Calculated properties

We ran PBEsol on YbLa2O4I in #123 (+3% biaxial strain in the (001) plane) (remark: 4f levels left out) and found that its calculated band gap Eg is 2.6 eV.
As measured, Sb2O5 (phase not stated) has a band gap of 3.0 eV (anodic passive film on the metal). We ran HSE06 on Sb2O5 in #63 and found that its calculated band gap Eg is 2.1 eV.
We ran HSE06 on WFe5Si4 in #123 and found that its calculated band gap Eg is 0.0 eV.
When TlEuW2O8 in #15 is calculated with HSE06, the calculated band gap Eg is 2.7 eV.
We ran PBEsol+D3(BJ) on SiGe3S4 in #8 and found that its calculated band gap Eg is 0.0 eV.
We ran HSE06 on GdScV2O8 in #119 and found that its calculated band gap Eg is 4.3 eV.
We ran DD-r²SCANH with spin-orbit coupling on BaTe3O8 in #84 and found that its calculated band gap Eg is 4.4 eV.
Experiment gives Ta5Ge3 (I4/mcm) a band gap of 0 eV (α, metallic, no gap). When Ta5Ge3 in I4/mcm is calculated with r²SCAN+rVV10, the calculated band gap Eg is 0.0 eV.
We ran r²SCAN+rVV10 on Ge4Te3Se in #160 and found that its calculated band gap Eg is 0.3 eV.
When Ge3SnO8 in Cmmm is calculated with HSE06, the calculated band gap Eg is 3.3 eV.
We ran HSE06 on LuScGe2O7 in #5 and found that its calculated band gap Eg is 6.0 eV.
When CaLaAgF6 in #143 is calculated with r2SCAN, the calculated band gap Eg is 4.0 eV.